Simulation summary

We ran r2SCAN on Hf6CrSn2 [P-62m] and found that its distance between the nearest hafnium and chromium atoms is 2.65 Å and its distance between the nearest hafnium and tin atoms is 3.01 Å.
When Be2 Cs2 Mg1 Se4 [No. 12] is calculated with r²SCAN+rVV10, the distance between the nearest beryllium and selenium atoms is 2.20 Å, the distance between the nearest magnesium and selenium atoms is 2.68 Å and the distance between the nearest cesium and selenium atoms is 3.54 Å.
We ran r2SCAN on Ag1 Ni1 Sb2 [No. 164] and found that its distance between the nearest nickel and antimony atoms is 2.62 Å and its distance between the nearest nickel and silver atoms is 2.78 Å.
When Cd1 Mg1 Se2 [No. 26] is calculated with r²SCAN+rVV10, the distance between the nearest magnesium and selenium atoms is 2.56 Å and the distance between the nearest cadmium and selenium atoms is 2.64 Å.
We ran r2SCAN on Fe2 Ga1 [No. 194] and found that its distance between the nearest iron and gallium atoms is 2.42 Å and its d<sub>NN</sub>(Fe–Fe) is 2.48 Å.
When C<sub>12</sub>H<sub>8</sub>MnN<sub>6</sub>O<sub>5</sub> [No. 2] is calculated with r²SCAN+rVV10, the distance between the nearest oxygen and hydrogen atoms is 0.97 Å, the distance between the nearest carbon and hydrogen atoms is 1.08 Å, the distance between the nearest carbon and oxygen atoms is 1.23 Å, the distance between the nearest carbon and nitrogen atoms is 1.31 Å, the d<sub>NN</sub>(C–C) is 1.38 Å and the distance between the nearest manganese and oxygen atoms is 2.09 Å.
When Ag1 Mg6 Sr2 Zn1 [No. 166] is calculated with r2SCAN, the distance between the nearest magnesium and zinc atoms is 2.61 Å, the distance between the nearest magnesium and silver atoms is 2.69 Å and the distance between the nearest strontium and magnesium atoms is 3.68 Å.
When Ba5 Pt1 [No. 8] is calculated with r2SCAN, the distance between the nearest barium and platinum atoms is 3.14 Å and the d<sub>NN</sub>(Ba–Ba) is 3.88 Å.
When Mg3Zn8Ga [R3m] is calculated with r2SCAN, the d<sub>NN</sub>(Zn–Zn) is 2.56 Å, the distance between the nearest magnesium and zinc atoms is 2.99 Å and the distance between the nearest zinc and gallium atoms is 2.99 Å.
When NiInGa2 [Cmcm] is calculated with r2SCAN, the distance between the nearest nickel and gallium atoms is 2.53 Å and the distance between the nearest nickel and indium atoms is 2.55 Å.
When Ca5Sb3O [I4/mcm] is calculated with r²SCAN+rVV10, the distance between the nearest calcium and oxygen atoms is 2.20 Å and the distance between the nearest calcium and antimony atoms is 3.13 Å.
When Fe6 Ge6 Ho1 [No. 63] is calculated with r2SCAN, the distance between the nearest iron and germanium atoms is 2.48 Å, the d<sub>NN</sub>(Ge–Ge) is 2.52 Å and the distance between the nearest holmium and germanium atoms is 2.82 Å.
When LaNiC [P-1] is calculated with r2SCAN, the d<sub>NN</sub>(C–C) is 1.31 Å, the distance between the nearest nickel and carbon atoms is 1.83 Å and the distance between the nearest lanthanum and nickel atoms is 2.68 Å.
We ran r²SCAN+rVV10 on Cr2 Mg1 Te4 [No. 227] and found that its distance between the nearest chromium and tellurium atoms is 2.76 Å and its distance between the nearest magnesium and tellurium atoms is 2.76 Å.
When Al1 Au6 Ba1 [No. 123] is calculated with r2SCAN, the distance between the nearest gold and aluminum atoms is 2.61 Å, the d<sub>NN</sub>(Au–Au) is 2.72 Å and the distance between the nearest barium and gold atoms is 3.33 Å.
We ran r²SCAN+rVV10 on K2 Na1 P2 Tl1 [No. 72] and found that its distance between the nearest thallium and phosphorus atoms is 2.71 Å, its distance between the nearest sodium and phosphorus atoms is 2.91 Å and its distance between the nearest potassium and phosphorus atoms is 3.33 Å.
When Nb4CuC2S [P-6m2] is calculated with r2SCAN, the distance between the nearest niobium and carbon atoms is 2.16 Å, the distance between the nearest niobium and sulfur atoms is 2.57 Å and the distance between the nearest niobium and copper atoms is 2.74 Å.
When Li5FeBr8 [Cmmm] is calculated with r²SCAN+U, the distance between the nearest iron and bromine atoms is 2.57 Å and the distance between the nearest lithium and bromine atoms is 2.65 Å.
When As2 Hf1 Ra1 [No. 166] is calculated with r²SCAN+rVV10, the distance between the nearest hafnium and arsenic atoms is 2.77 Å and the distance between the nearest radium and arsenic atoms is 3.32 Å.
When Bi1 F1 Mg1 O2 [No. 99] is calculated with r²SCAN+rVV10, the distance between the nearest magnesium and fluorine atoms is 1.90 Å, the distance between the nearest magnesium and oxygen atoms is 2.01 Å and the distance between the nearest bismuth and oxygen atoms is 2.23 Å.
We ran r2SCAN on Ge1 Hf4 Ni1 [No. 97] and found that its distance between the nearest nickel and germanium atoms is 2.66 Å and its distance between the nearest hafnium and nickel atoms is 2.77 Å.
When Y2RhB6 [Pbam] is calculated with r2SCAN, the d<sub>NN</sub>(B–B) is 1.73 Å, the distance between the nearest rhodium and boron atoms is 2.36 Å and the distance between the nearest yttrium and boron atoms is 2.62 Å.
When C<sub>12</sub>H<sub>18</sub> [No. 2] is calculated with r²SCAN+rVV10, the distance between the nearest carbon and hydrogen atoms is 1.09 Å and the d<sub>NN</sub>(C–C) is 1.40 Å.
When Heusler Fe<sub>2</sub>CrAl is calculated with r2SCAN, the distance between the nearest iron and aluminum atoms is 2.50 Å and the distance between the nearest iron and chromium atoms is 2.50 Å.